Simulation summary

Calculations on tetragonal K₂PdBr₄ (P4/mmm) with rev-vdW-DF2 yield a volume of the conventional unit cell of 233.6 Å³ and a number of formula units Z of 1.
Calculations on tetragonal Ba₄Zr₃O₁₀ (I4/mmm) with vdW-DF-C09 yield a unit cell volume of 527.3 Å³, a number of formula units Z of 2 and a volume per atom of 15.51 Å³.
With r2SCAN meta-GGA, we obtain for Hf3CoB7 (Cmcm) a unit cell volume of 423.3 Å³ and a number of formula units Z of 4.
With r2SCAN meta-GGA, we obtain for trigonal Li₂TiN₂ (P-3m1) a cell volume V of 43.88 Å³ and a number of atoms in the cell of 5.